DFT results

Al2InN3 (P-3m1), at 3 GPa / HSE06 / calculated band gap E_g: 3.9 eV